orthorhombic C₈H₂₀BNaO₄ in P2₁2₁2 by r²SCAN+rVV10 and r²SCAN → largest longitudinal e 0.04 C/m², size of hydrostatic d 0.0 pC/N, largest thickness coupling k2 0.5 %, largest clamped film e31f 0.10 C/m², largest harvesting figure 0.38 GPa
triclinic CaMn₂(P₂O₇)₂ in P1 by r²SCAN+U and HSE06 → largest longitudinal e 0.85 C/m², largest longitudinal d 17.0 pC/N, largest shear d 24.2 pC/N, size of hydrostatic d 11.7 pC/N, largest longitudinal g 222 mV m/N, largest thickness coupling k2 10.0 %
triclinic CuCoP₂O₇ in P1 by r²SCAN+U and HSE06 → largest longitudinal e 1.10 C/m², largest thickness coupling k2 6.3 %, largest clamped film e31f 2.71 C/m²
triclinic Sr₄CoMn₂O₉ in P1 by r²SCAN+U and HSE06 → largest longitudinal e 0.30 C/m², largest longitudinal d 2.7 pC/N, largest shear d 6.0 pC/N, size of hydrostatic d 0.1 pC/N, largest longitudinal g 16.5 mV m/N, largest thickness coupling k2 0.3 %
rhombohedral BiMg₂ScO₆ in R3 by DFT-r2SCAN → largest longitudinal e 0.48 C/m², largest longitudinal d 1.4 pC/N, largest shear d 2.7 pC/N, size of hydrostatic d 2.9 pC/N, largest longitudinal g 10.4 mV m/N, largest thickness coupling k2 0.7 %
orthorhombic La₃GaO₆ in Cmc2₁ by DFT-r2SCAN → largest longitudinal e 0.09 C/m², largest longitudinal d 1.8 pC/N, largest shear d 4.9 pC/N, size of hydrostatic d 1.9 pC/N, largest longitudinal g 11.6 mV m/N, largest thickness coupling k2 0.0 %
monoclinic Ca₆Ni₅O₁₅ in P2₁ by r²SCAN+U and HSE06 → largest longitudinal e 0.26 C/m², largest longitudinal d 1.8 pC/N, largest shear d 2.8 pC/N, size of hydrostatic d 0.4 pC/N, largest longitudinal g 17.7 mV m/N, largest thickness coupling k2 0.3 %
tetragonal HfTi₂Pd₄Sb₄ in I-42m by DFT-r2SCAN → largest longitudinal e 0.09 C/m², largest longitudinal d 0.9 pC/N, largest shear d 1.8 pC/N, size of hydrostatic d 0.0 pC/N, largest longitudinal g 4.3 mV m/N, largest thickness coupling k2 0.0 %
rhombohedral Na₆Pb₃P₄S₁₆ in R3m by DFT-r2SCAN → largest longitudinal e 0.42 C/m², largest longitudinal d 9.3 pC/N, largest shear d 15.6 pC/N, size of hydrostatic d 15.4 pC/N, largest longitudinal g 75.0 mV m/N, largest thickness coupling k2 4.3 %
monoclinic Cu₂ZnSiTe₃S in Cm by DFT-r2SCAN → largest longitudinal e 0.15 C/m², largest longitudinal d 1.7 pC/N, largest shear d 2.6 pC/N, size of hydrostatic d 1.2 pC/N, largest longitudinal g 15.7 mV m/N, largest thickness coupling k2 0.2 %
tetragonal GeMoO₄ in I4₁md by r²SCAN+U and HSE06 → largest longitudinal e 0.23 C/m², largest longitudinal d 1.0 pC/N, largest shear d 2.5 pC/N, size of hydrostatic d 0.0 pC/N, largest longitudinal g 6.2 mV m/N, largest thickness coupling k2 0.1 %
tetragonal SrLaVO₄ in I4mm by r²SCAN+U and HSE06 → largest longitudinal e 0.46 C/m², largest longitudinal d 3.0 pC/N, largest shear d 7.4 pC/N, size of hydrostatic d 0.7 pC/N, largest longitudinal g 13.3 mV m/N, largest thickness coupling k2 0.4 %